Computed values

We ran r²SCAN+rVV10 on ZnCdSi₂P₄ [I4̄] and found that its conventional cell volume is 318.4 Å³, its number of formula units Z is 2 and its volume per atom is 19.90 Å³.

We ran PET-OMat-S (machine-learned potential) on CoY₆Sb₂ [P6̄2m] and found that its conventional cell volume (9 atoms) is 241.2 Å³.